B3AsO6 in C2/c
functional: r2SCAN meta-GGA
CBM effective mass: 1.90 m_0

As$_{3}$B$_{5}$PSb in R3m, no. 160, -0.5% biaxial strain in the (0001) plane
functional: TASK
CBM effective mass: 0.29 m_0

GaIrS in Pmn2$_{1}$, no. 31
functional: r2SCAN meta-GGA
CBM effective mass: 0.69 m_0

HfS$_{6}$SnTi in Cm, no. 8
functional: TASK
CBM effective mass: 0.74 m_0

Cd2Hg2Se3S in Pm
functional: r2SCAN meta-GGA
remark: doubtful: the gap is so narrow that the bands may be inverted
CBM effective mass: 0.03 m_0

Ag$_{2}$F$_{8}$HgIr in P2/m, no. 10
functional: r2SCAN meta-GGA
CBM effective mass: 40.00 m_0

Cd$_{2}$SeTe in P3m1, no. 156
functional: r²SCAN+rVV10
CBM effective mass: 0.11 m_0

FeH$_{6}$Mg$_{2}$ in Fm-3m, no. 225
functional: GGA-PBEsol
CBM effective mass: 0.87 m_0

Ba3UZrS6 in R-3c
functional: r²SCAN+rVV10
CBM effective mass: 1.30 m_0

BeCd$_{4}$SeTe$_{4}$ in Imm2, no. 44
functional: DFT-LDA
CBM effective mass: 0.07 m_0

BaCrO$_{4}$ in I4$_{1}$/a, no. 88, at 2.5 GPa
functional: DFT-LDA
CBM effective mass: 3.45 m_0

Xe in Im-3m, no. 229, +3.6% shear strain between [001] and [110]
functional: r2SCAN meta-GGA
CBM effective mass: 0.46 m_0